Calculated properties

Within r²SCAN shifted to the HSE06 gap with spin–orbit coupling, monoclinic Cs2K3NpO6 (space group C2/m) is found to have a principal refractive index at 589 nm (axis inclined 25° to c) of 1.83, an index of refraction at 48° to the a-axis for a wavelength of 589 nm of 1.84 and a n_b(589 nm) of 1.84. orthorhombic V6CrGa (space group Amm2) was studied in DFT (r2SCAN), where its g(E_F) equals 1.10 per eV per atom. tetragonal Y3S4 (space group I4/mmm) was studied in DFT (r2SCAN), where its formation enthalpy equals -2.35 eV/atom. Within DFT (r2SCAN), tetragonal ordered Cd0.5Zn0.5SiP2 (space group I-4) is found to have a B/G ratio of 1.75, a longitudinal sound velocity of 6.46 km/s, a transverse sound velocity of 3.68 km/s, a mean acoustic wave velocity of 4.09 km/s, a θ_D of 448 K and a glass limit of κ_lat of 1.0 W/(m·K).